With r²SCAN, we obtain for CuF2LiNaO in P-1 a net magnetic moment per f.u. of 0.00 μ_B.
Calculations on AgIn12O28V3 in P1 with r²SCAN yield a net magnetic moment per f.u. of 0.00 μ_B.
With r2SCAN+rVV10, we obtain for LiPb2RbTe3 in P-6m2 a net magnetic moment per f.u. of 0.00 μ_B.
With r²SCAN, we obtain for AgGaPd2 in I4/mmm a net magnetic moment per f.u. of 0.00 μ_B.
With PBEsol, we obtain for NbO4V in P-421m (remark: other calculations of this phase find no net moment) a net magnetic moment per f.u. of 2.00 μ_B.
Calculations on EuPo in Fm-3m with PBEsol+SOC yield a net magnetic moment per f.u. of 6.95 μ_B.
With PBEsol, we obtain for Bi4CoFe4 in I4/m (remark: another spin order may be lower) a net magnetic moment per f.u. of 10.76 μ_B.
With r²SCAN, we obtain for CsNi2Se2 in Cmmm a net magnetic moment per f.u. of 0.00 μ_B.
With r²SCAN, we obtain for LaNa3O3 in Pm-3m a net magnetic moment per f.u. of 0.00 μ_B.
Calculations on KMoO6Ta in Cmm2 with LDA yield a net magnetic moment per f.u. of 0.00 μ_B.
Calculations on Ba2SrNbO5(OH) in Cm with r²SCAN yield a net magnetic moment per f.u. of 0.00 μ_B.
With r²SCAN, we obtain for GaNbO3 in P21/m a net magnetic moment per f.u. of 0.00 μ_B.
Calculations on S10Ti9 in P63/mmc with r2SCAN+rVV10 (remark: the magnetic order is undecided) yield a net magnetic moment per f.u. of 0.00 μ_B.
Calculations on FeIr in Pm-3m with r²SCAN yield a net magnetic moment per f.u. of 0.00 μ_B.
With r²SCAN, we obtain for La5O12Ta2 in C2/m a net magnetic moment per f.u. of 0.00 μ_B.
Calculations on O6TiY3 in Ia-3 with r2SCAN+U (remark: the magnetic order is undecided) yield a net magnetic moment per f.u. of 1.0 μ_B.
Calculations on Mo2O8Pd in Pnnm with HSE06 yield a net magnetic moment per f.u. of 0.00 μ_B.
With PBEsol, we obtain for CuO2Zn in R-3m (remark: another spin order may be lower) a net magnetic moment per f.u. of 0.99 μ_B.
With r2SCAN+rVV10, we obtain for AsGeTe2Zr2 in P-4m2 a net magnetic moment per f.u. of 0.00 μ_B.
Calculations on Ti2MnSeS5 in Cm with r2SCAN+rVV10 (remark: another spin order may be lower) yield a net magnetic moment per f.u. of 3.00 μ_B.
Calculations on Pb15S48W in P1 with r2SCAN+rVV10 yield a net magnetic moment per f.u. of 0.00 μ_B.
Calculations on Mn7O12Si in I41/acd with PBE+U yield a net magnetic moment per f.u. of 29.0 μ_B.
Calculations on FeNi2 in I4/mmm with PBE yield a net magnetic moment per f.u. of 3.89 μ_B.
With B3LYP, we obtain for Nb5W in Cmmm a net magnetic moment per f.u. of 0.00 μ_B.
With PBEsol, we obtain for Ge2SiTa3V3 in P-62m (remark: another spin order may be lower) a net magnetic moment per f.u. of 1.98 μ_B.
Calculations on Ti7C3O5 in P3m1 with r2SCAN+rVV10 (remark: the magnetic order is undecided) yield a net magnetic moment per f.u. of 0.81 μ_B.
With LDA, we obtain for D03 Fe3Ni a net magnetic moment per f.u. of 8.40 μ_B.
Calculations on Li5V3O8 in P2/m with r2SCAN+U yield a net magnetic moment per f.u. of 0.00 μ_B.
Calculations on CoCu3 in P4/mmm with r²SCAN (remark: another spin order may be lower) yield a net magnetic moment per f.u. of 1.86 μ_B.
Calculations on BaGd2CuO5 in Pnma with HSE06 (remark: in its own antiferromagnetic order) yield a net magnetic moment per f.u. of 0.00 μ_B.
Calculations on Li3TaS4 in P2/c with r²SCAN yield a net magnetic moment per f.u. of 0.00 μ_B.
Calculations on LuN3W in C2/c with r²SCAN yield a net magnetic moment per f.u. of 0.00 μ_B.